Within r²SCAN+rVV10, tetragonal Ga5La10Cl4 (I4/mcm) is found to have a d(log moment)/d(log volume) of 5.48 and a bulk modulus of 48.3 GPa. triclinic Sn4Fe2Y3 (P-1) was studied in DFT (r2SCAN), where its d(log moment)/d(log volume) equals 0.55 and its bulk modulus equals 73.1 GPa.